Ga3Ti2Zr3 (space group P63/mcm) by DFT (r2SCAN) → G-modulus 75.9 GPa, Young's modulus 188 GPa, lateral contraction ratio ν 0.24, ρ 6.43 g/cm³, bulk modulus (K) 117 GPa, universal anisotropy index A^U 0.13
ZrCu2SeS2 (space group C2/m) by DFT (r2SCAN) → low-frequency dielectric constant 15
Ag8SF6 (space group R-3), (10-10) biaxial strain, ε = +1% by r2SCANh+SOC → V/N 16 Å³/atom
AlHf4C2Sb (space group P-6m2) by DFT (r2SCAN) → ħω_p 4.21 eV, rms electron group velocity at EF 6.34 ×10⁵ m/s, ρλ 18.0 ×10⁻¹⁶ Ω m², plasma frequency along the direction where it is lowest 1.85 eV, plasma frequency along the direction where it is highest 4.99 eV, resistivity × MFP along the best axis 13.0 ×10⁻¹⁶ Ω m²
U2PaCs3O9 (space group P-3m1) by r2SCAN shifted to the HSE06 gap → direct absorption onset at α = 1 μm⁻¹ 5.54 eV, calculated absorption edge offset above Eg 1.72 eV, direct absorption onset at α = 10 μm⁻¹ 5.61 eV, direct optical absorption coefficient α at λ = 589 nm 0.00 per μm, theoretical maximum power conversion efficiency of a 0.5 μm thick solar cell from direct absorption 0.0 %
Ca4HfPtO8 (space group P2/m) by DFT (r2SCAN) → average distance d_avg from Pt to the 6 nearest atoms 2.067 Å, average distance d_avg from Hf to the 6 nearest atoms 2.099 Å
Sr2Pd6BiSb (space group C2/m) by DFT (r2SCAN) → bulk resistivity times mean free path along the axis where the product is largest 26.8 ×10⁻¹⁶ Ω m²
In2NiY6 (space group P-62m), (11-20) surface plane, outermost layer Y, subsurface 2 Y by DFT (r2SCAN) → work function 3.1 eV